Calculated properties

| formula | space group | functional | result |
|---|---|---|---|
| Y3Sb2P | P-3m1 | r²SCAN+rVV10 | unit cell volume (6 atoms) 162.4 Å³; volume per atom 27.07 Å³ |
| antifluorite dipotassium hexachloroplatinate | - | r2SCAN | conventional cell volume 934.5 Å³; number of atoms in the cell 36 |
| LaIr$_{2}$Sn$_{2}$ | P4/nmm | PBE | unit cell volume (Z = 2) 223.2 Å³; volume per atom 22.32 Å³ |
| Zr3Si3N8 | P-6 | PET-OMAD-S (machine-learned potential) | unit cell volume 188.9 Å³; number of atoms in the cell 14; volume per atom 13.49 Å³ |
| Ba$_{3}$AuIn | Pnma | r2SCAN | volume of the conventional unit cell 816.4 Å³; number of atoms in the cell 20 |
| BeCu$_{3}$O$_{4}$ | Cm | MACE-MPA-0 (machine-learned potential) | unit cell volume 162.9 Å³; number of formula units Z 2 |
| Na3LiBr4 | P-43m | MS2 | unit cell volume 256.5 Å³; number of atoms in the cell 8 |
| ordered AuGa$_{0.25}$Al$_{1.75}$ | R3m | PBEsol | cell volume V (hexagonal axes, 36 atoms) 649.3 Å³ |
| Sc$_{2}$FeCo$_{3}$ | R$\bar{3}$m | r2SCAN | conventional cell volume (hexagonal axes) 250.2 Å³; number of formula units Z 3 |
| Pt | Fm$\bar{3}$m | PBE | volume of the conventional unit cell (4 atoms) 62.50 Å³ |
| VPd$_{2}$ | Immm | r2SCAN | unit cell volume 86.58 Å³; number of formula units Z 2 |
| Ta$_{3}$Cu$_{2}$ | I4/mmm | mBEEF | volume of the unit cell (10 atoms) 151.4 Å³; volume per atom 15.14 Å³ |